r²SCAN predicts that YPdCu2Ga4 (space group R-3m) has an average partial charge on yttrium by Bader partitioning of 1.67 e, an average partial charge on palladium by Bader partitioning of -0.68 e, an average partial charge on copper by Bader partitioning of -0.29 e and an average partial charge on gallium by Bader partitioning of -0.10 e.

r²SCAN gives CdPtSn2O6 (space group Cmmm) (under 1.5 GPa pressure) a lowest zone-centre optic mode frequency (negative when imaginary) of 66.33 1/cm.

r²SCAN+U predicts that NiMn5O4(BO3)2 (space group Pmc21) has a ΔE_hull of 12 meV per atom and a mass density of 4.69 g/cm³.

r²SCAN predicts that BaSrLa4O8 (space group Pmc21) has an oxygen 2p occupation number per atom of 4.9 and a mean energy of the filled oxygen 2p states measured from the valence band edge of -1.17 eV.

r²SCAN+rVV10 with HSE06 band edges gives Se on Zn's site in Zn3Te2Se (space group Cc) (site 4a at 0.03 0.42 0.02, in the growth that favours it most) (remark: further charges may be stable) a formation energy (EF = Eg/2) of 2.40 eV.

r²SCAN predicts that Mg3Ir (space group Pnma) has an E_form of -0.33 eV per atom.

HSE06 with spin–orbit coupling gives holes in SrV2O6 (space group P-31m) a maximum power factor per unit relaxation time (PF/τ) at room temperature of 30 ×10¹⁰ W/(m K² s), a maximum power factor per unit relaxation time (PF/τ) at 600 K of 52 ×10¹⁰ W/(m K² s) and a maximum power factor per unit relaxation time (PF/τ) at 900 K of 59 ×10¹⁰ W/(m K² s).

r²SCAN+rVV10 predicts that K2Cd3Te4 (space group Pnma) has an effective mass of electrons of 0.20 m_0.

r²SCAN predicts that ScAsS3Se (space group P1) (same cell size and shape as GaAsS3Se) has a lowest zone-centre optic mode frequency (negative when imaginary) of 64.19 1/cm, an ε∞ (isotropic average) of 6.395 and a n∞ (orientational average) of 2.529.

r²SCAN+U gives a (0001)-oriented surface of Na2Mn3Cl8 (space group R-3m) (terminated by Na over 4 Cl) a direction-averaged surface stress (tensile positive) of -0.6 N/m.

r²SCAN predicts that MnCu5Ga2 (space group P4/mmm) has an elastic stiffness C11 of 244 GPa, an elastic stiffness C12 of 37.8 GPa, an elastic stiffness C13 of 126 GPa, an elastic stiffness C33 of 158 GPa, an elastic stiffness C44 of 101 GPa and an elastic stiffness C66 of 4.6 GPa.

GGA-PBEsol gives a Zn-for-Ga substitution in K2LiGaF6 (space group Fm-3m) (sublattice concentration 1/4) a total spin magnetic moment of the cell of 1 μB and a largest atomic spin magnetic moment of 0.247 μB.